DFT results

Calculations on tetragonal AgMgSe2 [P4/mmm, #123] with r²SCAN yield a unit cell volume (Z = 1) of 82.12 Å³ and a volume per atom of 20.53 Å³.
With PBEsol, we obtain for rhombohedral Mo2N [R-3m, #166] a unit-cell volume (hexagonal axes, Z = 3) of 105.7 Å³.
Calculations on tetragonal HfV3 [P4/nmm, #129] with AM05 yield a unit cell volume of 121.1 Å³ and a number of formula units Z of 2.
Calculations on tetragonal Ba8Bi4OF2 [I4/mmm, #139] with r2SCAN+rVV10 yield a unit cell volume (Z = 2) of 1048 Å³.
Calculations on monoclinic GeSbTe3 [P21/m, #11] with rVV10 yield a unit cell volume (Z = 2) of 319.3 Å³.
With r2SCAN+rVV10, we obtain for monoclinic Tm2GeTe4 [C2/m, #12] a unit-cell volume (42 atoms) of 1323 Å³.
With PBEsol, we obtain for monoclinic SrCa3O4 [C2/m, #12] a volume of the conventional unit cell of 229.9 Å³ and a number of atoms in the cell of 16.
With PBEsol, we obtain for monoclinic FeSbS [P21/c, #14] a cell volume (12 atoms) of 191.6 Å³.